Calculated properties

## tetragonal Fe2InSi (P4/mmm, no. 123)
r2SCAN+SOC results
net magnetization: 0.8 μB per atom

## tetragonal Mg2Ag2Zn5Al (P4/mbm, no. 127)
r2SCAN results
electronic DOS at the Fermi energy: 0.27 per eV per atom

## tetragonal La5BiTe4 (I4/mmm, no. 139)
PBEsol+SOC results
electron–phonon coupling constant λ: 0.32
Σλ_ν/λ for the three lowest phonon branches (ν = 1–3): 13 %
superconducting Tc: 0.00 K
Tc^aniso: 0.00 K
phonon-enhanced Sommerfeld coefficient: 18 mJ/(K² mol of formula units)
DOS at EF summed over both spin channels: 0.59 per eV per atom

## monoclinic Mn5(TeO3)4Cl2 (P21/c, no. 14)
r2SCAN+U+rVV10 results
ΔE_hull: 0.0 meV/atom
crystal density: 4.88 g/cm3
formation energy E_f calculated with spin–orbit coupling (SOC): -1.588 eV/atom

## Cu3O4 (Ibam)
r2SCAN results
E_form: -0.6 eV/atom

## Y2Rh6SiB (Fm-3m)
r2SCAN results
mean atomic volume: 16 Å3/atom

## monoclinic Bi2W3O10(TeO3)2 (C2/c, no. 15)
r2SCAN results
r2SCAN Eg w/o SOC: 3.38 eV

## rhombohedral MgHgTe2 (R3m, no. 160)
r2SCAN+rVV10 results
stiffness coefficient c11: 63.6 GPa
stiffness coefficient c12: 32.9 GPa
stiffness coefficient c13: 27.5 GPa
stiffness coefficient c33: 62.4 GPa
stiffness coefficient c44: 11.2 GPa
stiffness coefficient c14: -5.4 GPa

## triclinic TlTcCl4 (P-1, no. 2)
r2SCAN+rVV10 results
average electron effective mass: 2.80 m_0

## monoclinic Sn6AsTe3S2 (C2/m, no. 12)
r2SCAN+rVV10 results
modulus of the sulfur nuclear quadrupole coupling e²Qq/h: 3.37 MHz
highest S NQR frequency: 1.70 MHz

## tetragonal TaIrRhZn (I-4m2, no. 119), under uniaxial strain of -0.75% in the [001] direction
HSE06 results
remark: without LO-TO splitting
ω_max(Γ): 208 1/cm

## KZnSb (P63/mmc)
r2SCAN results
crystal density: 4.02 g/cm3
energy relative to competing phases: -107 meV/atom
cohesion energy: 2.15 eV/atom

## monoclinic Ba2SiTe4 (P21/m, no. 11)
r2SCAN+rVV10 results
stiffness coefficient c46: -2.7 GPa

## β-(AlxIn1−x)2O3 (x = 0.75)/β-Al0.75In0.5Ga0.75O3 interface on a (−201) β-Ga2O3 substrate
a dielectric-dependent hybrid+SOC results
conduction band offset ΔEc (positive if lower in β-Al1.5In0.5O3): -0.798 eV
theoretical energy gap of β-Al1.5In0.5O3: 6.107 eV
theoretical energy gap of β-Al0.75In0.5Ga0.75O3: 4.969 eV

## rhombohedral CuGePS (R3m, no. 160), copper-on-germanium antisite (Cu_Ge)
r2SCAN with HSE06 band edges results
remark: further charges may be stable
transition level ε(0/-1) measured from the VBM: 0.05 eV
transition level ε(0/-1) measured down from the CBM: 0.59 eV
transition level ε(-1/-2) measured from the VBM: 0.23 eV
transition level ε(-1/-2) measured down from the CBM: 0.41 eV
transition level ε(-2/-3) measured from the VBM: 0.59 eV
transition level ε(-2/-3) measured down from the CBM: 0.05 eV

## monoclinic CdC2O4 (P21/c, no. 14)
r2SCAN results
electron effective mass for density of states calculations: 7.3 m_0
effective DOS Nc (T = 300 K): 5e+20 per cm³
energy separation to the next conduction band: 0.00 eV
hole effective mass mp*: 2.0 m_0
density of states effective mass of holes: 7.8 m_0
effective density of states in the valence band at 300 K: 5.5e+20 per cm³